DFT results

Task: estimate the rVV10 result for Zr4STe7 [P3m1, #156].
Answer: unit-cell volume 366.2 Å³ and number of formula units Z 1

Task: estimate the DFT (r2SCAN) result for Y2Zn3Ga5 [Ibam, #72].
Answer: unit-cell volume 724.4 Å³ and number of atoms in the cell 40

Task: estimate the DFT (r2SCAN) result for Cd6HgSe7 [R3m].
Answer: unit-cell volume (hexagonal axes, 42 atoms) 1219 Å³

Q: What does BLYP give for CaMg2Al2Se6 [P1]?
A: The unit-cell volume is 331.2 Å³, the number of formula units Z is 1 and the volume per atom is 30.11 Å³.

Task: estimate the MACE-MPA-0 (machine-learned potential) result for InAlB4N6 [Cm].
Answer: unit-cell volume 193.5 Å³ and number of atoms in the cell 24

Task: estimate the rev-vdW-DF2 result for Zr2CuH2 [I4/mmm, #139].
Answer: unit-cell volume (10 atoms) 124.2 Å³

Q: What does DFT-PBE give for Sr2CoMnO5 [P4/mmm]?
A: The unit-cell volume (9 atoms) is 113.7 Å³ and the volume per atom is 12.63 Å³.

Q: What does DFT (r2SCAN) give for Zr5SiSb3 [P63/mcm, #193]?
A: The unit-cell volume (Z = 2) is 377.5 Å³.